Simulation summary

Compound & Symmetry & Case & experimental value & Method & Result \\
\hline
Sc2O2S & P63/mmc & gap: HSE06, wavelength: 589, thickness: 500 & - & an independent-particle absorption spectrum (r2SCAN, shifted to HSE06's gap) & computed blueshift of the optical absorption onset from the electronic band gap 0.63 eV; spread in the absorption edge across light polarizations 0.48 eV; absorption coefficient at 589 nm 0.00 per μm; maximum theoretical power conversion efficiency (PCE) of a solar absorber layer 500 nm thick 0.2 %; Abbe number 19.5 \\
InZrCl4F & C2/m & gap: G0W0, wavelength: 230, thickness: 500 & - & an independent-particle absorption spectrum (r2SCAN, shifted to G0W0's gap) & computed blueshift of the optical absorption onset from the electronic band gap 0.46 eV; real part of the complex refractive index at 230 nm 2.52; birefringence at 230 nm 1.238 \\
MnTi(BO3)2 & R-3 & gap: HSE06, wavelength: 589, thickness: 500 & - & an independent-particle absorption spectrum (r2SCAN+U, shifted to HSE06's gap) & computed blueshift of the optical absorption onset from the electronic band gap 0.04 eV; spread in the absorption edge across light polarizations 0.08 eV; absorption coefficient at 589 nm 0.00 per μm; maximum theoretical power conversion efficiency (PCE) of a solar absorber layer 500 nm thick 1.7 %; real part of the complex refractive index at 589 nm 2.10; birefringence at 589 nm 0.067 \\
LiZnN & F-43m & gap: HSE06, wavelength: 589, thickness: 500 & - & an independent-particle absorption spectrum (r2SCAN+rVV10, shifted to HSE06's gap) & computed blueshift of the optical absorption onset from the electronic band gap 0.01 eV; real part of the complex refractive index at 589 nm 2.66; birefringence at 589 nm 0.000 \\
orthorhombic CaTiO3 & Pnma & gap: G0W0, wavelength: 589, thickness: 500 & refractive index = 2.34 (perovskite, mean index), size of the birefringence = 0.017 (perovskite, at 589 nm) & an independent-particle absorption spectrum (r2SCAN, shifted to G0W0's gap) & computed blueshift of the optical absorption onset from the electronic band gap 0.04 eV; real part of the complex refractive index at 589 nm 2.27; birefringence at 589 nm 0.005 \\
ThSeS & Pnma & gap: HSE06, wavelength: 589, thickness: 500 & - & an independent-particle absorption spectrum (r2SCAN, shifted to HSE06's gap) & computed blueshift of the optical absorption onset from the electronic band gap 1.09 eV; spread in the absorption edge across light polarizations 0.21 eV; absorption coefficient at 589 nm 0.09 per μm; maximum theoretical power conversion efficiency (PCE) of a solar absorber layer 500 nm thick 8.0 %; real part of the complex refractive index at 589 nm 3.30; birefringence at 589 nm 0.101 \\
La2SeS2 & Pnma & gap: G0W0, wavelength: 589, thickness: 500 & - & an independent-particle absorption spectrum (r2SCAN, shifted to G0W0's gap) & computed blueshift of the optical absorption onset from the electronic band gap 0.57 eV; real part of the complex refractive index at 589 nm 2.86; birefringence at 589 nm 0.075 \\
Li2TiTe3 & C2/m & gap: HSE06, wavelength: 589, thickness: 500 & - & an independent-particle absorption spectrum (r2SCAN, shifted to HSE06's gap) & computed blueshift of the optical absorption onset from the electronic band gap 0.22 eV; spread in the absorption edge across light polarizations 0.19 eV; absorption coefficient at 589 nm 28.84 per μm; maximum theoretical power conversion efficiency (PCE) of a solar absorber layer 500 nm thick 16.5 %; real part of the complex refractive index at 589 nm 3.15; birefringence at 589 nm 0.371 \\
CuSi2P3 & Cc & gap: HSE06, wavelength: 589, thickness: 500 & - & an independent-particle absorption spectrum (r2SCAN, shifted to HSE06's gap) & computed blueshift of the optical absorption onset from the electronic band gap 0.90 eV; spread in the absorption edge across light polarizations 0.11 eV; absorption coefficient at 589 nm 7.21 per μm; maximum theoretical power conversion efficiency (PCE) of a solar absorber layer 500 nm thick 13.3 %; real part of the complex refractive index at 589 nm 4.23; birefringence at 589 nm 0.518 \\
antifluorite Mg2Ge & Fm-3m & - & - & an independent-particle absorption spectrum (r2SCAN, shifted to G0W0's gap) & computed blueshift of the optical absorption onset from the electronic band gap 1.24 eV \\
KGaS2 & I-42d & gap: HSE06, wavelength: 1064, thickness: 500 & - & an independent-particle absorption spectrum (PBE, shifted to HSE06's gap) & computed blueshift of the optical absorption onset from the electronic band gap 0.06 eV; spread in the absorption edge across light polarizations 0.49 eV; absorption coefficient at 1064 nm 0.00 per μm; maximum theoretical power conversion efficiency (PCE) of a solar absorber layer 500 nm thick 0.8 %; real part of the complex refractive index at 1064 nm 2.15; birefringence at 1064 nm 0.110 \\
LaCuCdP2 & P3m1 & gap: HSE06, wavelength: 589, thickness: 500 & - & an independent-particle absorption spectrum (r2SCAN, shifted to HSE06's gap) & computed blueshift of the optical absorption onset from the electronic band gap 0.99 eV; spread in the absorption edge across light polarizations 0.02 eV; absorption coefficient at 589 nm 27.55 per μm; maximum theoretical power conversion efficiency (PCE) of a solar absorber layer 500 nm thick 8.1 %; real part of the complex refractive index at 589 nm 4.76; birefringence at 589 nm 0.313 \\
KCuThSe3 & Cmcm & gap: HSE06, wavelength: 589, thickness: 500 & - & an independent-particle absorption spectrum (r2SCAN, shifted to HSE06's gap) & computed blueshift of the optical absorption onset from the electronic band gap 0.44 eV; spread in the absorption edge across light polarizations 0.37 eV; absorption coefficient at 589 nm 0.00 per μm; maximum theoretical power conversion efficiency (PCE) of a solar absorber layer 500 nm thick 4.9 %; real part of the complex refractive index at 589 nm 2.59; birefringence at 589 nm 0.302 \\
LiScO2 & I41/amd & gap: HSE06, wavelength: 589, thickness: 500 & - & an independent-particle absorption spectrum (r2SCAN+rVV10, shifted to HSE06's gap) & computed blueshift of the optical absorption onset from the electronic band gap 0.63 eV; real part of the complex refractive index at 589 nm 1.94; birefringence at 589 nm 0.009 \\
gamma′-GaSe & - & gap: HSE06, wavelength: 589, thickness: 500 & GaSe (P-6m2): size of the birefringence = 0.34; GaSe (phase not stated): refractive index = 2.6 (mid-infrared) & an independent-particle absorption spectrum (r2SCAN, shifted to HSE06's gap) & computed blueshift of the optical absorption onset from the electronic band gap 0.21 eV; spread in the absorption edge across light polarizations 1.33 eV; absorption coefficient at 589 nm 1.69 per μm; maximum theoretical power conversion efficiency (PCE) of a solar absorber layer 500 nm thick 24.6 %; real part of the complex refractive index at 589 nm 2.94; birefringence at 589 nm 0.033 \\
CaNH & R3m & gap: HSE06, wavelength: 589, thickness: 500 & - & an independent-particle absorption spectrum (r2SCAN, shifted to HSE06's gap) & computed blueshift of the optical absorption onset from the electronic band gap 0.88 eV; spread in the absorption edge across light polarizations 0.20 eV; absorption coefficient at 589 nm 0.00 per μm; maximum theoretical power conversion efficiency (PCE) of a solar absorber layer 500 nm thick 0.0 %; real part of the complex refractive index at 589 nm 2.09; birefringence at 589 nm 0.087 \\
Cd2GeSiAs4 & I-4 & gap: HSE06, wavelength: 827, thickness: 500 & - & an independent-particle absorption spectrum (r2SCAN+rVV10, shifted to HSE06's gap) & computed blueshift of the optical absorption onset from the electronic band gap 0.24 eV; spread in the absorption edge across light polarizations 0.22 eV; absorption coefficient at 827 nm 2.60 per μm; maximum theoretical power conversion efficiency (PCE) of a solar absorber layer 500 nm thick 26.4 %; real part of the complex refractive index at 827 nm 3.81; birefringence at 827 nm 0.010 \\
Ca2BiCl & R-3m & gap: own, wavelength: 589, thickness: 500 & - & r2SCAN+rVV10 & computed blueshift of the optical absorption onset from the electronic band gap 0.21 eV; computed Kane energy parameter of the lowest vertical band-to-band transition 1.28 eV; spread in the absorption edge across light polarizations 0.77 eV; absorption coefficient at 589 nm 13.16 per μm; maximum theoretical power conversion efficiency (PCE) of a solar absorber layer 500 nm thick 21.2 %; real part of the complex refractive index at 589 nm 3.01 \\
CaTeF6 & P1 & gap: HSE06, wavelength: 589, thickness: 500 & - & an independent-particle absorption spectrum (r2SCAN+rVV10, shifted to HSE06's gap) & computed blueshift of the optical absorption onset from the electronic band gap 0.28 eV; real part of the complex refractive index at 589 nm 1.61; birefringence at 589 nm 0.095 \\
KMoAsO6 & P312 & gap: G0W0, wavelength: 589, thickness: 500 & - & an independent-particle absorption spectrum (r2SCAN, shifted to G0W0's gap) & computed blueshift of the optical absorption onset from the electronic band gap 0.44 eV; real part of the complex refractive index at 589 nm 2.03; birefringence at 589 nm 0.213 \\
K3P4F3 & P2/m & gap: HSE06, wavelength: 589, thickness: 500 & - & an independent-particle absorption spectrum (r2SCAN, shifted to HSE06's gap) & computed blueshift of the optical absorption onset from the electronic band gap 0.18 eV; spread in the absorption edge across light polarizations 1.55 eV; absorption coefficient at 589 nm 5.70 per μm; maximum theoretical power conversion efficiency (PCE) of a solar absorber layer 500 nm thick 24.5 %; real part of the complex refractive index at 589 nm 2.40; birefringence at 589 nm 0.535 \\
MgNiO3 & R-3 & gap: HSE06, wavelength: 589, thickness: 500 & - & an independent-particle absorption spectrum (r2SCAN, shifted to HSE06's gap) & computed blueshift of the optical absorption onset from the electronic band gap 0.07 eV; spread in the absorption edge across light polarizations 0.00 eV \\